{"compound": "Y2ScPtAu2In3", "space_group": "Amm2", "method": "r²SCAN", "Y 4d contribution to N(EF) in states per eV per Y atom": 0.60, "Sc 3d contribution to N(EF) in states per eV per Sc atom": 0.76, "Pt 5d contribution to N(EF) in states per eV per Pt atom": 0.14, "Au 5d contribution to N(EF) in states per eV per Au atom": 0.058, "In 5s contribution to N(EF) in states per eV per In atom": 0.022, "In 5p contribution to N(EF) in states per eV per In atom": 0.37}
{"compound": "chromium iron carbide Cr2FeC", "space_group": "Pnma, orthorhombic", "method": "r²SCAN", "Cr 3d contribution to N(EF) in states per eV per Cr atom": 0.65, "Fe 3d contribution to N(EF) in states per eV per Fe atom": 0.74, "C 2p contribution to N(EF) in states per eV per C atom": 0.11}
{"compound": "lanthanum nickel germanide LaNi5Ge3", "space_group": "Cmcm, orthorhombic", "method": "r²SCAN", "La 5d contribution to N(EF) in states per eV per La atom": 0.52, "La 4f contribution to N(EF) in states per eV per La atom": 0.072, "Ni 3d contribution to N(EF) in states per eV per Ni atom": 0.57, "Ge 4s contribution to N(EF) in states per eV per Ge atom": 0.031, "Ge 4p contribution to N(EF) in states per eV per Ge atom": 0.35}
{"compound": "ruthenium arsenide Ru2As3", "space_group": "C2/m, monoclinic", "method": "r²SCAN", "Ru 4d contribution to N(EF) in states per eV per Ru atom": 0.52, "As 4s contribution to N(EF) in states per eV per As atom": 0.015, "As 4p contribution to N(EF) in states per eV per As atom": 0.16}
{"compound": "CrRhTaO6", "space_group": "P42nm", "method": "r²SCAN+U", "Cr 3d contribution to N(EF) in states per eV per Cr atom": 0.093, "Rh 4d contribution to N(EF) in states per eV per Rh atom": 0.33, "Ta 5d contribution to N(EF) in states per eV per Ta atom": 0.023, "O 2p contribution to N(EF) in states per eV per O atom": 0.052}
{"compound": "palladium aluminum silicide Pd8Al17Si4", "space_group": "I4_1/a, tetragonal", "method": "r²SCAN", "Pd 4d contribution to N(EF) in states per eV per Pd atom": 0.15, "Al 3p contribution to N(EF) in states per eV per Al atom": 0.19, "Si 3p contribution to N(EF) in states per eV per Si atom": 0.22}
{"compound": "Y6AsS5", "space_group": "C2/m", "method": "r²SCAN", "Y 4d contribution to N(EF) in states per eV per Y atom": 0.70, "As 4s contribution to N(EF) in states per eV per As atom": 0.005, "As 4p contribution to N(EF) in states per eV per As atom": 0.11, "S 3p contribution to N(EF) in states per eV per S atom": 0.071}
{"compound": "Mg5Au3 intermetallic", "space_group": "I4/mcm, tetragonal", "method": "r²SCAN", "Au 5d contribution to N(EF) in states per eV per Au atom": 0.034}
{"compound": "NS3Sc8Se4", "space_group": "R-3m, rhombohedral", "method": "r²SCAN", "Sc 3d contribution to N(EF) in states per eV per Sc atom": 0.77, "N 2p contribution to N(EF) in states per eV per N atom": 0.037, "Se 4p contribution to N(EF) in states per eV per Se atom": 0.084, "S 3p contribution to N(EF) in states per eV per S atom": 0.036}
{"compound": "B2Rh5SbY2", "space_group": "P4/mbm, tetragonal", "method": "r²SCAN", "Y 4d contribution to N(EF) in states per eV per Y atom": 0.17, "Rh 4d contribution to N(EF) in states per eV per Rh atom": 0.33, "B 2p contribution to N(EF) in states per eV per B atom": 0.11, "Sb 5s contribution to N(EF) in states per eV per Sb atom": 0.072, "Sb 5p contribution to N(EF) in states per eV per Sb atom": 0.20}
{"compound": "La2FeCo2 intermetallic", "space_group": "Immm, orthorhombic", "method": "r²SCAN", "La 5d contribution to N(EF) in states per eV per La atom": 0.68, "La 4f contribution to N(EF) in states per eV per La atom": 0.078, "Fe 3d contribution to N(EF) in states per eV per Fe atom": 0.61, "Co 3d contribution to N(EF) in states per eV per Co atom": 0.62}
{"compound": "As3Se4Y8", "space_group": "C2/m, monoclinic", "method": "r²SCAN+rVV10", "Y 4d contribution to N(EF) in states per eV per Y atom": 0.61, "As 4s contribution to N(EF) in states per eV per As atom": 0.003, "As 4p contribution to N(EF) in states per eV per As atom": 0.086, "Se 4p contribution to N(EF) in states per eV per Se atom": 0.058}